DFT results

compound, space group, system, theory, result
polar orthorhombic HfO2, #29, La-on-Hf substitution complexed with a La-on-Hf substitution, r2SCAN, metastable transition level ε(0/-) measured from the VBM 0.15 eV; metastable transition level ε(-/2-) measured from the VBM 0.25 eV
Sc6Zn2ON, Fm-3m, -, r2SCAN, volume-normalized absorption cross section of a small nanosphere in water (400–700 nm) 17 μm²/μm³; volume-normalized absorption cross section of a small nanosphere in water (700–1350 nm) 3.9 μm²/μm³
CaRu2Zn3, #191, -, r2SCAN, shear elastic modulus 56.1 GPa; Young's modulus 146 GPa; Poisson's ratio (μ) 0.30; density ρ 7.33 g/cm3; incompressibility K 115 GPa; universal anisotropy 0.40
BrCl4K5, #12, -, r2SCAN+rVV10, computed smallest direct gap 5.37 eV